RbTl2NpCl6 (R3) by r2SCAN+rVV10 shifted to the HSE06 gap → refractive index perpendicular to the c axis at 589 nm 1.78, index of refraction along c at a wavelength of 589 nm 1.77
UBr3Cl (C2/m) by r2SCAN+rVV10 → magnetization 0.14 T